First-principles data

Al<sub>4</sub>S<sub>4</sub>TeSe (Imm2, No. 44) | revM06 | cell volume V: 491.0 Å³ | number of atoms in the cell: 20
thallium tantalum sulfide (TlTaS<sub>3</sub>) (Pnma, No. 62) | r²SCAN+rVV10 | conventional cell volume: 459.8 Å³ | number of formula units Z: 4
Zr3TcZn2 (P4/mmm) | r2SCAN | unit-cell volume (6 atoms): 109.2 Å³
chromium protactinium titanium oxide (CrPaTiO<sub>6</sub>) (P-31c, No. 163) | r²SCAN+U | volume of the unit cell: 208.3 Å³ | number of formula units Z: 2 | volume per atom: 11.57 Å³
Rh-Pd-Pt compound RhPd<sub>8</sub>Pt<sub>2</sub> (C2/m, No. 12) | r2SCAN | volume of the conventional unit cell (Z = 2): 328.9 Å³ | volume per atom: 14.95 Å³
Mg-Ag-Al compound MgAgAl (Imma, No. 74) | HISS | cell volume (Z = 4): 219.6 Å³
ScSb<sub>2</sub>Se<sub>2</sub>S<sub>2</sub>Br (C2/m, No. 12) | r²SCAN+D3(BJ) | unit cell volume: 400.0 Å³ | number of atoms in the cell: 16
Ti-Nb compound TiNb<sub>4</sub> (C2/m, No. 12) | r²SCAN+SOC | cell volume (Z = 2): 178.2 Å³ | volume per atom: 17.82 Å³
Zr2NbAuN (P4/mmm) | PBEsol | unit cell volume: 82.11 Å³ | number of formula units Z: 1
Ti-Rh compound Ti<sub>3</sub>Rh (Pm-3n, No. 223) | PBEsol | cell volume V (Z = 2): 121.9 Å³
Ir-Sn compound Ir<sub>3</sub>Sn<sub>7</sub> (Im-3m, No. 229) | r2SCAN | unit cell volume (40 atoms): 838.0 Å³
Sn2SiSSe5 (P3m1) | LDA | unit cell volume: 205.1 Å³ | number of formula units Z: 1
ScPt6Al (P4/mmm) | r²SCAN+SOC | unit-cell volume (Z = 1): 121.6 Å³
Sb<sub>2</sub>Se<sub>2</sub>Te (R3m, No. 160) | PBE+D3(BJ) | cell volume V (hexagonal axes): 417.8 Å³ | number of atoms in the cell: 15
zinc scandium telluride (Zn<sub>2</sub>ScTe<sub>4</sub>) (R-3m, No. 166) | r²SCAN+rVV10 | conventional cell volume (hexagonal axes): 619.3 Å³ | number of atoms in the cell: 21 | volume per atom: 29.49 Å³
HgMg<sub>3</sub>Se<sub>3</sub>Te (P3m1, No. 156) | PBEsol | unit cell volume (8 atoms): 226.1 Å³ | volume per atom: 28.26 Å³